{"formula": "NaNbSe2", "sg": "P63/mmc, hexagonal", "xc": "HSE06 + SOC", "intrinsic S at T = 600 K (DOS scattering model) [uV/K]": 419, "intrinsic S at T = 900 K (DOS scattering model) [uV/K]": 237}
{"formula": "GST124", "sg": "R3m, rhombohedral", "xc": "r2SCAN + SOC", "remark": "The undoped crystal's own electrons and holes change the coefficient by 10 μV/K or more up to 10¹⁹ per cm³ at 300 K, up to 10²⁰ at 600 K and up to 10²⁰ at 900 K, and the second set's often at heavier doping and lower temperature too. Those values hang on the overlap, and on giving electrons and holes the same relaxation time. r2SCAN can close a real gap. HSE06 gives these bands no gap", "intrinsic S at room temperature (DOS scattering model) [uV/K]": -16, "intrinsic S at T = 600 K (DOS scattering model) [uV/K]": -13, "intrinsic S at T = 900 K (DOS scattering model) [uV/K]": -2}
{"formula": "Ge2Ir2Sr", "sg": "I4/mmm, tetragonal", "xc": "HSE06 + SOC", "intrinsic S at room temperature (DOS scattering model) [uV/K]": 0, "intrinsic S at T = 600 K (DOS scattering model) [uV/K]": 0, "intrinsic S at T = 900 K (DOS scattering model) [uV/K]": -1}
{"formula": "Sb2Sr", "sg": "P21/m, monoclinic", "xc": "r2SCAN + SOC", "remark": "The undoped crystal's own electrons and holes change the coefficient by 10 μV/K or more up to 10¹⁹ per cm³ at 300 K, up to 10²⁰ at 600 K and up to 10²⁰ at 900 K, and the second set's often at heavier doping and lower temperature too. Those values, of which some even have their sign reversed, hang on the gap, and on giving electrons and holes the same relaxation time. r2SCAN usually makes a gap too narrow. HSE06 gives these bands a gap of 0.07 eV", "intrinsic S at room temperature (DOS scattering model) [uV/K]": 53, "intrinsic S at T = 600 K (DOS scattering model) [uV/K]": 41, "intrinsic S at T = 900 K (DOS scattering model) [uV/K]": 33}
{"formula": "RhSnTe", "sg": "P21/c", "xc": "HSE06 + SOC", "intrinsic S at room temperature (DOS scattering model) [uV/K]": 481, "intrinsic S at T = 600 K (DOS scattering model) [uV/K]": 276, "intrinsic S at T = 900 K (DOS scattering model) [uV/K]": 173}
{"formula": "CuO3Ta", "sg": "Pnma, orthorhombic", "xc": "r2SCAN + SOC", "remark": "The undoped crystal's own electrons and holes change the coefficient by 10 μV/K or more up to 10¹⁸ per cm³ at 600 K and up to 10²⁰ at 900 K, and the second set's often at heavier doping and lower temperature too. Those values, of which some even have their sign reversed, hang on the gap, and on giving electrons and holes the same relaxation time. r2SCAN usually makes a gap too narrow. HSE06 gives these bands a gap of 2.03 eV; The holes are so heavy that they may hop rather than move in bands, which the calculation assumes", "intrinsic S at T = 600 K (DOS scattering model) [uV/K]": -724, "intrinsic S at T = 900 K (DOS scattering model) [uV/K]": -518}
{"formula": "InP5", "sg": "Pmc21, orthorhombic", "xc": "HSE06 + SOC", "intrinsic S at T = 600 K (DOS scattering model) [uV/K]": -320, "intrinsic S at T = 900 K (DOS scattering model) [uV/K]": -152}
{"formula": "SC16 gallium arsenide", "xc": "r2SCAN + SOC", "remark": "The undoped crystal's own electrons and holes change the coefficient by 10 μV/K or more up to 10¹⁹ per cm³ at 300 K, up to 10¹⁹ at 600 K and up to 10²⁰ at 900 K, and the second set's often at heavier doping and lower temperature too. Those values, of which some even have their sign reversed, hang on the gap, and on giving electrons and holes the same relaxation time. r2SCAN can close a real gap", "intrinsic S at room temperature (DOS scattering model) [uV/K]": -74, "intrinsic S at T = 600 K (DOS scattering model) [uV/K]": -59, "intrinsic S at T = 900 K (DOS scattering model) [uV/K]": -50}
{"formula": "GaOSbSr", "sg": "P63mc, hexagonal", "xc": "r2SCAN + SOC", "intrinsic S at T = 600 K (DOS scattering model) [uV/K]": 775, "intrinsic S at T = 900 K (DOS scattering model) [uV/K]": 486}
{"formula": "MgTe4Y2", "sg": "C2/m, monoclinic", "xc": "HSE06 + SOC", "intrinsic S at T = 600 K (DOS scattering model) [uV/K]": 669, "intrinsic S at T = 900 K (DOS scattering model) [uV/K]": 438}
{"formula": "AgCuIn2S4", "sg": "I-4", "xc": "r2SCAN + SOC", "remark": "The undoped crystal's own electrons and holes change the coefficient by 10 μV/K or more up to 10¹⁹ per cm³ at 600 K and up to 10¹⁹ at 900 K, and the second set's often at heavier doping and lower temperature too. Those values, of which some even have their sign reversed, hang on the gap, and on giving electrons and holes the same relaxation time. r2SCAN usually makes a gap too narrow. HSE06 gives these bands a gap of 1.26 eV", "intrinsic S at room temperature (DOS scattering model) [uV/K]": -697, "intrinsic S at T = 600 K (DOS scattering model) [uV/K]": -322, "intrinsic S at T = 900 K (DOS scattering model) [uV/K]": -200}
{"formula": "LiYGa4", "sg": "P-6m2", "xc": "HSE06 + SOC", "intrinsic S at room temperature (DOS scattering model) [uV/K]": -2, "intrinsic S at T = 600 K (DOS scattering model) [uV/K]": 7, "intrinsic S at T = 900 K (DOS scattering model) [uV/K]": 20}